Computed values

| formula | symmetry | theory | bulk modulus divided by modulus of rigidity | longitudinal sound velocity v$_L$ [km s⁻¹] | shear wave velocity [km s⁻¹] | average speed of sound [km s⁻¹] | Θ$_D$ [K] | minimum lattice thermal conductivity [W/(m·K)] |
|---|---|---|---|---|---|---|---|---|
| C12H8Cu2N4S3 | P2/c | r²SCAN+rVV10 | 2.51 | 3.44 | 1.75 | 1.97 | 254 | 0.73 |
| Bi6 O12 Se1 | R$\bar{3}$, #148 | r2SCAN meta-GGA | 4.37 | 3.37 | 1.41 | 1.60 | 192 | 0.56 |